DFT results

When triclinic LiB₄F₁₃ in P1 is calculated with r2SCAN, the unit-cell volume is 210.6 Å³, the number of formula units Z is 1 and the volume per atom is 11.70 Å³.
When rhombohedral MnBi₂Te₄ in R3̄m is calculated with PBE+D3(BJ), the unit-cell volume (hexagonal axes) is 639.9 Å³, the number of atoms in the cell is 21 and the volume per atom is 30.47 Å³.
When cubic RhGa in P2₁3 is calculated with PBEsol, the unit-cell volume (8 atoms) is 110.9 Å³.
We ran r2SCAN+rVV10 on Pd4AuTe8 in R-3m and found that its unit-cell volume (hexagonal axes, 39 atoms) is 1035 Å³.
When triclinic MgTi₂O₄ in P1 is calculated with r2SCAN+U, the unit-cell volume (42 atoms) is 470.4 Å³ and the volume per atom is 11.20 Å³.
We ran SevenNet-0 (machine-learned potential) on tetragonal Ti₂Co₂In in P4/mbm and found that its unit-cell volume is 146.8 Å³, its number of formula units Z is 2 and its volume per atom is 14.68 Å³.
We ran HSE06 on tetragonal BaPb₂S₃ in I4/mmm and found that its unit-cell volume is 345.1 Å³ and its number of atoms in the cell is 12.
When orthorhombic Cs₂CrO₃ in Cmcm is calculated with r2SCAN, the unit-cell volume is 461.0 Å³ and the number of formula units Z is 4.
When In2PSb in C2/m is calculated with r2SCAN, the unit-cell volume (8 atoms) is 195.0 Å³ and the volume per atom is 24.37 Å³.
When monoclinic PtCu₂Ag₃ in Cm is calculated with r2SCAN, the unit-cell volume (Z = 2) is 179.9 Å³.
When orthorhombic BaLaAgS₃ in Cmcm is calculated with PET-OMat-S (machine-learned potential), the unit-cell volume (Z = 4) is 639.8 Å³.
We ran vdW-DF-C09 on orthorhombic Ir₂PtNi in Pmmm and found that its unit-cell volume is 54.11 Å³, its number of atoms in the cell is 4 and its volume per atom is 13.53 Å³.